Simulation summary

Co2MnPdV4 [#139] (on the lattice of MnFe4Co2Pd) was studied in r2SCAN meta-GGA (remark: doubtful), where its density of states within about 0.2 eV of the Fermi level equals 0.890 states/eV per atom, its spin polarisation near the Fermi level equals 60.06 % and its largest spin moment on one atom equals 1.997 μB.

Within GGA-PBEsol, FeB-type hafnium monosilicide (at 5 GPa) is found to have a density of states within about 0.2 eV of the Fermi level of 0.217 states/eV per atom.

Within HSE12s, the (110) facet of InNb2Ti2 [#12] (12.7 Å film) is found to have a density of states within about 0.2 eV of the Fermi level of 1.011 states/eV per atom.

Within rMS-RPBEl, InOSc [#166] is found to have a density of states within about 0.2 eV of the Fermi level of 0.340 states/eV per atom.

ThCr2Si2-type SrCo2Si2 [I4/mmm] (-1% biaxial strain in the (001) plane) was studied in SOGGA, where its density of states within about 0.2 eV of the Fermi level equals 0.407 states/eV per atom, its energy relative to the unstrained cell equals 2.206 meV/atom and its mean in-plane stress, positive in tension equals -2.250 GPa.

fluorite-type neptunium dihydride (+1.6% biaxial strain in the (001) plane) was studied in rVV10 (remark: not the ground state), where its density of states within about 0.2 eV of the Fermi level equals 1.279 states/eV per atom, its mean Fermi velocity equals 1.398 10⁵ m/s, its spin polarisation near the Fermi level equals 70.69 %, its largest spin moment on one atom equals 3.094 μB, its energy relative to the unstrained cell equals 1.621 meV/atom and its mean in-plane stress, positive in tension equals 1.231 GPa.

Within GGA-PBEsol, a (100) film of YMn2GeSi (about 8 Å thick) is found to have a density of states within about 0.2 eV of the Fermi level of 0.667 states/eV per atom, a spin polarisation near the Fermi level of -16.47 % and a largest spin moment on one atom of 2.724 μB.

The (100) facet of FeHfMnSi2 [#119] (5.5 Å film) was studied in GGA-PBEsol, where its density of states within about 0.2 eV of the Fermi level equals 0.932 states/eV per atom, its spin polarisation near the Fermi level equals -17.21 % and its largest spin moment on one atom equals 2.261 μB.

Within HSE06 hybrid DFT, the (100) facet of CuFePd2 [#139] (7.8 Å film) (remark: doubtful: the cells may be in different spin or electronic states, so their differences needn't come from the stated change) is found to have a density of states within about 0.2 eV of the Fermi level of 0.233 states/eV per atom, a spin polarisation near the Fermi level of -8.90 % and a largest spin moment on one atom of 3.656 μB.

Within HSE06 hybrid DFT, Nb3Mo3AgAl [R3] is found to have a density of states within about 0.2 eV of the Fermi level of 0.729 states/eV per atom.

CoPtGeSi [Pmc21] was studied in HSE06 hybrid DFT, where its density of states within about 0.2 eV of the Fermi level equals 0.114 states/eV per atom.

The (010) facet of LaNi4Y2Zn2 [#12] (8.2 Å film) was studied in r2SCAN meta-GGA, where its density of states within about 0.2 eV of the Fermi level equals 0.825 states/eV per atom.

Within SCAN, InSb2ScSe2Te4 [#6] is found to have a density of states within about 0.2 eV of the Fermi level of 0.080 states/eV per atom.

CoPtSn [#12] was studied in DFT-LDA, where its density of states within about 0.2 eV of the Fermi level equals 0.944 states/eV per atom, its spin polarisation near the Fermi level equals -50.27 % and its largest spin moment on one atom equals 0.882 μB.

AuGeSb [#216] was studied in r2SCAN-L, where its density of states within about 0.2 eV of the Fermi level equals 0.279 states/eV per atom and its mean Fermi velocity equals 7.328 10⁵ m/s.

Within SOGGA, CuIn [#194] (at 10 GPa) is found to have a density of states within about 0.2 eV of the Fermi level of 0.414 states/eV per atom and a mean Fermi velocity of 10.65 10⁵ m/s.

Within MS-PBEl, Sc2SeSi [#166] (+3% uniaxial strain along [11-20], other dimensions held) is found to have a density of states within about 0.2 eV of the Fermi level of 0.182 states/eV per atom and a mean Fermi velocity of 5.311 10⁵ m/s.

Within mBEEF, bcc barium (+3% biaxial strain in the (001) plane) is found to have a density of states within about 0.2 eV of the Fermi level of 1.343 states/eV per atom, a mean Fermi velocity of 3.488 10⁵ m/s, an energy relative to the unstrained cell of 2.947 meV/atom and a mean in-plane stress, positive in tension of 0.320 GPa.

lithium rhodate(IV) (Li2RhO3) [#71] (on the lattice of Li2TaO3) was studied in OFR2, where its density of states within about 0.2 eV of the Fermi level equals 0.658 states/eV per atom.

La2Pd2Tl [#127] was studied in OFR2 (remark: doubtful), where its density of states within about 0.2 eV of the Fermi level equals 0.554 states/eV per atom.

InBi [Fm-3m] was studied in r2SCAN+rVV10, where its density of states within about 0.2 eV of the Fermi level equals 0.609 states/eV per atom and its mean Fermi velocity equals 11.04 10⁵ m/s.

Pt3W2 [#139] was studied in BEEF-vdW, where its density of states within about 0.2 eV of the Fermi level equals 0.834 states/eV per atom.

V2WNb2 [R-3m] was studied in r2SCAN meta-GGA, where its density of states within about 0.2 eV of the Fermi level equals 1.249 states/eV per atom, its shear modulus (Hill average) equals 31.72 GPa, its Young's modulus (Hill average) equals 90.47 GPa, its elastic constant C11 equals 241.6 GPa, its elastic constant C12 equals 181.3 GPa and its elastic constant C13 equals 188.3 GPa.

AsW [#109] was studied in r2SCAN meta-GGA, where its density of states within about 0.2 eV of the Fermi level equals 0.591 states/eV per atom and its mean Fermi velocity equals 4.293 10⁵ m/s.